First-principles data

PdK2Br6 (space group Fm-3m, no. 225) by r²SCAN+rVV10 -> E_hull 0.0 meV atom⁻¹, cohesive energy (E_coh) 2.79 eV atom⁻¹, volumetric mass density 4.18 g/cm³